| formula | space group | system | method | remark | result | measured |
|---|---|---|---|---|---|---|
| Zn3SSeTe | Cm | - | HSE06 | - | computed E<sub>g</sub>^dir 2.131 eV | - |
| copper(I) oxide | Pn-3m | - | HSE06 | - | computed E<sub>g</sub>^dir 2.082 eV | band gap 2.1 eV (direct) |
| Hf<sub>4</sub>SnS<sub>6</sub>Se<sub>4</sub> | P3m1 | - | HSEsol | - | computed E<sub>g</sub>^dir 2.017 eV | - |
| K3BP2 | C2/c | (110) surface, 18.5 Å film | PBEsol | - | computed E<sub>g</sub>^dir 1.666 eV | - |
| Cl$_{6}$K$_{2}$LaRb | R3, no. 146 | - | r2SCAN | - | computed E<sub>g</sub>^dir 5.307 eV | - |
| ZnLuAlSeTe3 | P1 | - | HSE06 | - | computed E<sub>g</sub>^dir 2.147 eV | - |
| MgAl<sub>2</sub>Se<sub>4</sub> | I-42m | -1.5% (001) biaxial strain | HSE06 | - | computed E<sub>g</sub>^dir 3.223 eV; strain energy 3.085 meV per atom; avg. in-plane stress (+ = tension) -1.327 GPa | - |
| K<sub>2</sub>Pt<sub>3</sub>Se<sub>4</sub> | Fmmm | - | HSE06 | - | computed E<sub>g</sub>^dir 2.020 eV; directional harmonic mean hole mass ⟨1/m<sub>h</sub>*⟩⁻¹ 0.704 mₑ | - |
| SnSi5N8 | Pm | - | MGGAC | - | computed E<sub>g</sub>^dir 4.197 eV | - |
| NaAlS<sub>2</sub> | C2 | using the NaAlSe<sub>2</sub> cell parameters | r²SCANh | - | computed E<sub>g</sub>^dir 4.325 eV | - |
| RbLiCd<sub>3</sub>O<sub>4</sub> | Cm | - | HSE12s | - | computed E<sub>g</sub>^dir 2.330 eV | - |
| yttrium niobate | Cmmm | - | PBEsol | - | computed E<sub>g</sub>^dir 2.453 eV | YNbO4 (C2/c): optical gap 4.4 eV (luminescence excitation spectrum) |
| CaTlAlS4 | Cmcm | on the lattice of CaInAlS4 | r2SCAN | - | computed E<sub>g</sub>^dir 1.167 eV | - |
| BaSi<sub>6</sub>N<sub>8</sub>O | Imm2 | at a pressure of 6 GPa | r2SCAN | - | computed E<sub>g</sub>^dir 4.954 eV | - |
| InGa<sub>4</sub>P<sub>2</sub>Sb<sub>3</sub> | R3m | - | HSE12 | doubtful | computed E<sub>g</sub>^dir 0.273 eV | - |
| Rb2MgCl2Br2 | I4/mmm | (100) surface, 7.5 Å film | HSEsol | - | computed E<sub>g</sub>^dir 4.809 eV | - |
| hafnium tungstate | P-3m1 | -1.6% (0001) biaxial strain | DD-r²SCANH | - | computed E<sub>g</sub>^dir 6.835 eV | - |
| Ga<sub>2</sub>AlP<sub>2</sub>Sb | Imm2 | - | HSE06 | - | computed E<sub>g</sub>^dir 1.554 eV | - |
| scheelite-type barium tungstate | - | applied [110]–[001] shear of +3.6% | PBEsol | - | computed E<sub>g</sub>^dir 4.745 eV | - |
| BaBeSbH | P3m1 | - | HSE06 | - | computed E<sub>g</sub>^dir 2.688 eV | - |
| ZrSeTe | C2/m | uniaxial [100] strain of -1.6% | HSE06 | doubtful | computed E<sub>g</sub>^dir 0.468 eV | - |
| C<sub>18</sub>H<sub>16</sub>Cl<sub>2</sub>N<sub>4</sub>O<sub>2</sub>S<sub>2</sub> | P-1 | - | PBE0 | - | computed E<sub>g</sub>^dir 4.415 eV | - |
| Sb2Se2Te | R-3m | -2% uniaxial strain along [11-20] | LDA (VWN) | - | computed E<sub>g</sub>^dir 0.309 eV | - |
| Mg<sub>4</sub>CdZnS<sub>6</sub> | P2/m | - | mTASK | - | computed E<sub>g</sub>^dir 3.487 eV | - |
| Li<sub>2</sub>InAsS<sub>4</sub> | I-42m | - | DD-r²SCANH | - | computed E<sub>g</sub>^dir 1.827 eV | - |
| MgBeZn<sub>2</sub>O<sub>4</sub> | I-42m | - | PBE0 | - | computed E<sub>g</sub>^dir 4.683 eV; G<sub>Hill</sub> 63.98 GPa; isotropic Young's modulus in the Voigt–Reuss–Hill (VRH) scheme 169.0 GPa; single-crystal elastic constant C11 211.9 GPa; single-crystal elastic constant C12 128.8 GPa; single-crystal elastic constant C13 135.4 GPa | - |
| CrInO<sub>4</sub> | P-3m1 | - | PBEsol | - | computed E<sub>g</sub>^dir 1.649 eV | - |
| W3MoS5Se3 | P3m1 | -0.8% uniaxial strain along [11-20] | r²SCAN+D3(BJ) | - | computed E<sub>g</sub>^dir 1.290 eV | - |
| BiSbTe2Se2 | Cm | at 0.5 GPa | r2SCAN | - | computed E<sub>g</sub>^dir 0.867 eV | - |
| Mg<sub>2</sub>Hg<sub>3</sub>Te<sub>5</sub> | I-4m2 | +1.6% biaxial strain parallel to (001), zero out-of-plane strain | PBEsol | - | computed E<sub>g</sub>^dir 0.218 eV | - |
| IrTeBr | C2/m | - | rMS-RPBEl | - | computed E<sub>g</sub>^dir 0.745 eV | - |
| As<sub>4</sub>S<sub>3</sub>O | P1 | +1.5% (001) biaxial strain | PBEsol | doubtful: the gap is so narrow that the bands may be crossed or inverted | computed E<sub>g</sub>^dir 0.364 eV | - |